Computed values

| formula | space group | functional | result |
|---|---|---|---|
| CuAlSbI | Pmm2 | DFT-HSE06 | cell volume V 119.2 Å³; number of atoms in the cell 4 |
| Li4Cu | I4/mmm | MACE-MPA-0 (machine-learned potential) | unit-cell volume (10 atoms) 168.2 Å³ |
| SbCrO3 | P4mm | rev-vdW-DF2 | cell volume V (5 atoms) 58.37 Å³; volume per atom 11.67 Å³ |
| Ga2Al3As5 | Cm | SevenNet-0 (machine-learned potential) | conventional cell volume 472.4 Å³; number of formula units Z 2 |
| AgIn3P2Te2 | P-4m2 | DFT-r2SCAN | cell volume V 237.1 Å³; number of atoms in the cell 8; volume per atom 29.64 Å³ |
| BaHo2PdO5 | P4/mbm | DFT-r2SCAN | cell volume (18 atoms) 245.3 Å³; volume per atom 13.63 Å³ |
| CuAlSn2 | Imm2 | DFT-r2SCAN | cell volume 398.9 Å³; number of atoms in the cell 16 |
| zircon-type yttrium arsenate | - | DFT-PBE | volume of the conventional unit cell 323.2 Å³; number of atoms in the cell 24; volume per atom 13.47 Å³ |
| Sr2NiWO6 | I4/m | DFT (LDA) | conventional cell volume 233.4 Å³; number of formula units Z 2; volume per atom 11.67 Å³ |
| LiHg2TiF6 | P-1 | r²SCAN+U | unit cell volume (Z = 2) 348.4 Å³ |
| C-type lutetium oxide | - | SCAN | unit-cell volume 1111 Å³; number of formula units Z 16; volume per atom 13.89 Å³ |
| FeGeF4 | Pmn21 | r²SCAN+U | cell volume 173.4 Å³; number of atoms in the cell 12 |
| TiNb3Mo2C3 | P3m1 | MACE-MPA-0 (machine-learned potential) | cell volume V (9 atoms) 118.4 Å³ |
| Sc3VN4 | P2/c | DFT-PBEsol | volume of the conventional unit cell (16 atoms) 165.8 Å³ |
| TaNbO4 | Pmmm | DFT-r2SCAN | unit cell volume 141.4 Å³; number of formula units Z 2 |
| Y4Se3SCl4 | Fmm2 | vdW-DF3-opt1 | unit cell volume 1316 Å³; number of formula units Z 4 |